Calculated properties

Compound & Symmetry & System & Functional & VBM depth below vacuum [eV] \\
\hline
Ba(ClO4)2·3H2O(0001) surface & P6_3/m, no. 176 & terminated by O3H6 over O, from the bulk band edges & r2SCAN meta-GGA & 7.7 \\